Calculated properties

MACE-MPA-0 (machine-learned potential) gives orthorhombic Zr2PdPtGe2 [Pmc2_1, orthorhombic] a volume of the unit cell (Z = 2) of 208.3 Å³ and a volume per atom of 17.36 Å³.
DFT (r2SCAN) predicts that orthorhombic Ni3Co2 [Cmmm, orthorhombic] has a unit cell volume (Z = 2) of 107.9 Å³ and a volume per atom of 10.79 Å³.
DFT (r2SCAN) gives NaSr7Ru2O12 [R32] a unit cell volume (hexagonal axes, Z = 3) of 952.4 Å³.
DFT (PBE) predicts that monoclinic Zn2MoO4(TeO3) [P2_1, monoclinic] has a unit cell volume of 331.5 Å³ and a number of formula units Z of 2.
r²SCAN+rVV10 gives orthorhombic Rb2MnAlSe4 [Fddd, orthorhombic] a cell volume V (64 atoms) of 1943 Å³ and a volume per atom of 30.36 Å³.
DFT (r2SCAN) predicts that tetragonal WPd2Ag [P4/mmm, tetragonal] has a unit cell volume of 62.12 Å³ and a number of formula units Z of 1.
optB88-vdW gives monoclinic Cd3STe2 [Cm, monoclinic] a conventional cell volume (Z = 4) of 785.9 Å³ and a volume per atom of 32.75 Å³.
DFT (r2SCAN) gives monoclinic Mg2Cd2Zn2TeSe5 [Pm, monoclinic] a unit-cell volume (Z = 1) of 324.2 Å³ and a volume per atom of 27.02 Å³.
DFT (r2SCAN) gives orthorhombic EuReB4 [Cmmm, orthorhombic] a cell volume V (Z = 4) of 256.3 Å³.
r²SCAN+rVV10 predicts that monoclinic Cu2CdGeTeSe3 [Cm, monoclinic] has a conventional cell volume of 385.0 Å³ and a number of formula units Z of 2.
r²SCAN+D3(BJ) gives V6PtIn [Pm-3] a unit cell volume (Z = 1) of 112.6 Å³ and a volume per atom of 14.07 Å³.
vdW-DF3-opt2 gives tetragonal MnNi [P4/mmm, tetragonal] a unit-cell volume (2 atoms) of 22.64 Å³.